Simulation summary

[r²SCAN+rVV10] ordered W0.75Mo0.25Te2 (P-6m2): unit cell volume (12 atoms) = 308.3 Å³
[r²SCAN+U] CsFe3V2O10 (R3): unit cell volume (hexagonal axes, Z = 3) = 748.3 Å³, volume per atom = 15.59 Å³
[DFT-r2SCAN] K3Cu2Cl9 (potassium copper chloride) (C2/c): unit cell volume = 1414 Å³, number of formula units Z = 4, volume per atom = 25.25 Å³
[DFT-r2SCAN] Na3Li3HgCl8 (R-3m): unit cell volume (hexagonal axes) = 946.8 Å³, number of atoms in the cell = 45